HSEsol gives rhombohedral LaO₁₉Pa₇ [R3m] a computed least direct gap of 3.66 eV, a density of 9.51 g/cm³ and an energy above competing phases of 16 meV/atom. hybrid DFT (HSE06) gives rhombohedral Ca₂HgO₆Os [R3] a computed least direct gap of 1.41 eV. DFT (r2SCAN) gives monoclinic MnN₄Na₂U [P2/m] a computed least direct gap of 0.85 eV and a computed band gap with spin-orbit coupling of 0.55 eV. hybrid DFT (HSE06) gives Sr6N3HI2 [P-3m1] a computed least direct gap of 2.87 eV, a computed band gap with spin-orbit coupling of 2.86 eV and a computed least direct gap with spin-orbit coupling of 2.86 eV. hybrid DFT (HSE06) predicts that Li2GdScNb20O32 [P1] has a computed least direct gap of 1.06 eV, a density of 5.98 g/cm³ and an energy above competing phases of 106 meV/atom. r2SCAN+rVV10 gives rhombohedral FrTbTe₂ [R3̄m] (remark: 4f levels left out) a computed least direct gap of 1.99 eV, a computed band gap with spin-orbit coupling of 1.18 eV and a computed least direct gap with spin-orbit coupling of 1.67 eV. hybrid DFT (HSE06) gives tetragonal Al₂CuLiSe₄ [I4̄] a computed least direct gap of 3.01 eV. hybrid DFT (HSE06) predicts that triclinic CdCuF₅ [P1̄] has a computed least direct gap of 3.06 eV. hybrid DFT (HSE06) predicts that monoclinic F₁₂Sb₂Sr [C2] has a computed least direct gap of 7.39 eV, a computed band gap with spin-orbit coupling of 7.32 eV and a computed least direct gap with spin-orbit coupling of 7.38 eV. hybrid DFT (HSE06) gives Tl2Mg2S3 [R-3m] a computed least direct gap of 2.91 eV and a computed band gap with spin-orbit coupling of 1.73 eV. DFT (r2SCAN) gives Rb2Pd3PtO6 [R-3m] a computed least direct gap of 1.48 eV and a computed band gap with spin-orbit coupling of 1.20 eV. hybrid DFT (HSE06) gives PbY2F8 [C2/m] a computed least direct gap of 7.47 eV. hybrid DFT (HSE06) predicts that orthorhombic Ba₃MoO₉Y₂ [Immm] has a computed least direct gap of 2.78 eV and a computed band gap with spin-orbit coupling of 2.76 eV. hybrid DFT (HSE06) gives trigonal CeCs₂LaS₄ [P3̄m1] a computed least direct gap of 2.92 eV. hybrid DFT (HSE06) gives orthorhombic Ba₄F₄FeGa₂S₆ [Pnma] a computed least direct gap of 3.35 eV. hybrid DFT (HSE06) gives tetragonal AuBaFTe [P4/nmm] a computed least direct gap of 1.46 eV, a computed band gap with spin-orbit coupling of 1.33 eV and a computed least direct gap with spin-orbit coupling of 1.33 eV. hybrid DFT (HSE06) predicts that monoclinic Ir₃ScSnTe₂Zr₂ [Cm] has a computed least direct gap of 1.24 eV. hybrid DFT (HSE06) gives rhombohedral Li₇NpS₆ [R3] a computed least direct gap of 2.02 eV. GW (G0W0 from HSE06) predicts that CdGa2SnAs4 [I-42m] has a computed least direct gap of 0.77 eV, a quasiparticle weight at valence top of 0.76, a quasiparticle weight at conduction bottom of 0.78, a computed band gap with spin-orbit coupling of 0.67 eV and a computed least direct gap with spin-orbit coupling of 0.67 eV. hybrid DFT (HSE06) gives monoclinic O₆Sn₂Th [C2/m] a computed least direct gap of 4.60 eV. hybrid DFT (HSE06) predicts that rhombohedral B₂Mg₃O₆ [R3̄c] has a computed least direct gap of 5.95 eV and a computed band gap with spin-orbit coupling of 5.95 eV. r2SCAN+rVV10 gives orthorhombic As₂Rb₈Se [Immm] a computed least direct gap of 0.72 eV. hybrid DFT (HSE06) predicts that monoclinic BiCa₂CrO₆ [P2₁/m] has a computed least direct gap of 1.90 eV and a computed band gap with spin-orbit coupling of 1.90 eV. hybrid DFT (HSE06) gives triclinic Bi₂O₂₄P₆V₃ [P1] a computed least direct gap of 2.14 eV and a computed band gap with spin-orbit coupling of 2.11 eV. hybrid DFT (HSE06) gives orthorhombic AsCs₂LiS₄ [Fddd] a computed least direct gap of 3.27 eV and a computed band gap with spin-orbit coupling of 3.27 eV. hybrid DFT (HSE06) predicts that monoclinic Bi₄Cs₂O₁₁ [C2/m] has a computed least direct gap of 1.72 eV. hybrid DFT (HSE06) predicts that triclinic C₃₀H₂₂Br₈Cd₂N₄O₁₂ [P1̄] has a computed least direct gap of 4.44 eV and a computed band gap with spin-orbit coupling of 4.42 eV. hybrid DFT (HSE06) gives groatite (CaH₂Mn₂NaO₁₂P₃) a computed least direct gap of 5.35 eV. hybrid DFT (HSE06) gives rhombohedral K₂NiO₆Te [R3] a computed least direct gap of 3.15 eV and a computed band gap with spin-orbit coupling of 3.06 eV. hybrid DFT (HSE06) gives wurtzite-stannite Cu₂Se₄SiZn a computed least direct gap of 1.68 eV and a computed band gap with spin-orbit coupling of 1.64 eV. As measured, it has a smallest direct gap of 2.35 eV (wurtz-stannite, 300 K) and a band gap of 2.2 eV (wurtz-stannite, 300 K, indirect). r2SCANh predicts that triclinic Bi₁₇InO₃₆Sc₆ [P1] has a computed least direct gap of 3.48 eV, a computed band gap with spin-orbit coupling of 3.19 eV, a density of 7.86 g/cm³ and an energy above competing phases of 72 meV/atom. hybrid DFT (HSE06) gives rhombohedral La₆O₁₂Rh [R3̄] a computed least direct gap of 1.48 eV.